DFT results

B2 FeCo [Pm-3m]
functional: PBE
unit cell volume: 22.94 Å³
number of atoms in the cell: 2

scandium yttrium aluminum nitride ScYAlN₃ [P3m1]
functional: PET-MAD-S 1.6 (machine-learned potential)
volume of the conventional unit cell (Z = 1): 68.19 Å³
volume per atom: 11.36 Å³

PdRuGe [F-43m]
functional: rVV10
volume of the unit cell (12 atoms): 201.7 Å³

Ag-Co-Bi compound Ag₂CoBi [Fm3̄m]
functional: PBE
unit cell volume (Z = 4): 310.1 Å³
volume per atom: 19.38 Å³

zirconium tin hydride Zr₃SnH [Pm3̄m]
functional: LDA
unit-cell volume: 84.48 Å³
number of formula units Z: 1

Zr₄C₂NO [P1̄]
functional: r²SCAN
unit cell volume: 201.3 Å³
number of formula units Z: 2

Ni-Ga compound Ni₅Ga₆ [Immm]
functional: SevenNet-0 (machine-learned potential)
unit-cell volume: 286.8 Å³
number of formula units Z: 2
volume per atom: 13.04 Å³

copper indium telluride (CuInTe₂) [P4/mmm]
functional: PBEsol
cell volume V: 97.81 Å³
number of atoms in the cell: 4